GdSbSO2 (Cm); SCAN0 (remark: another spin order may be lower); net magnetic moment per formula unit 7.0 μB
Mg2Sn5Se12 (P2/m); DFT (r2SCAN); total spin moment 0.00 μB per formula unit
HfVSe4 (P-3m1); rVV10 (remark: another spin order may be lower); net moment 1.1 μB per formula unit
TiMn2P12 (C2/c); DFT (r2SCAN); total magnetic moment 0.48 μB per formula unit
Hf6VBi2 (P-62m); DFT (r2SCAN); net moment 0.00 μB/formula unit
Bi2IrCoO6 (P4mm); DFT (r2SCAN) (remark: another spin order may be lower); magnetic moment 3.65 μB/formula unit
Rb3Zn4As4Br (P4/mmm); DFT (r2SCAN); net magnetic moment per formula unit 0.00 μB
Al3Se (R-3m); r2SCAN+rVV10; magnetic moment 0.00 μB/formula unit